First-principles data

Within EAM (force field), intermetallic Mg<sub>2</sub>ZrCu in I4/mmm is found to have a unit cell volume of 302.1 Å³ and a number of formula units Z of 4. cubic thorium oxide was studied in HSE, where its volume of the conventional unit cell equals 173.9 Å³, its number of formula units Z equals 4 and its volume per atom equals 14.49 Å³.